Calculated properties

Cu2ScAlO4 in P-3m1 / r²SCAN+rVV10 / unit cell volume (Z = 1): 89.69 Å³ / volume per atom: 11.21 Å³
CoNi₄Cu₅ in P6̄m2 / PET-OMat-S (machine-learned potential) / unit cell volume (10 atoms): 112.3 Å³ / volume per atom: 11.23 Å³
SrMg5In2 in Immm / r2SCAN / unit cell volume: 426.8 Å³ / number of formula units Z: 2
Ba₂InOsO₆ in Fm3̄m / HSE06 / unit cell volume (40 atoms): 554.0 Å³
zircon-type BVO / LDA / unit cell volume: 332.5 Å³ / number of formula units Z: 4
CaHfN₂ in P4/nmm / vdW-DF-cx / unit cell volume (8 atoms): 124.8 Å³
Sr₂SnGeS₄ in Cm / r2SCAN / unit cell volume: 429.9 Å³ / number of atoms in the cell: 16
double perovskite LiBa₂ReO₆ / SevenNet-l3i5 (machine-learned potential) / unit cell volume (40 atoms): 558.4 Å³ / volume per atom: 13.96 Å³
HfTiMo₂ in P4/mmm / TPSS / unit cell volume: 67.23 Å³ / number of formula units Z: 1
Ba₂Cd₃Bi₄ in Cmce / r2SCAN / unit cell volume (Z = 4): 1161 Å³ / volume per atom: 32.26 Å³
Ti₅Co₃Al₂ in P4/mmm / EAM (force field) (remark: doubtful: it relaxed to a cell whose proportions differ from the given one's by over 8%) / unit cell volume (Z = 1): 154.5 Å³
zinc orthostannate in Pbam / PBEsol / unit cell volume: 162.5 Å³ / number of formula units Z: 2